DFT results

We ran r²SCAN on Nb₇Ga₃ (C2/m) and found that its absorption cross section per particle volume (C_abs/V) for a small sphere immersed in water, 400 to 700 nm is 11 μm²/μm³ and its absorption cross section per particle volume (C_abs/V) for a small sphere immersed in water, 700 to 1350 nm is 3.4 μm²/μm³.

We ran HSE06 on Cu4Ge3SiO12 (Pmm2) and found that its calculated monolayer band gap is 4.11 eV.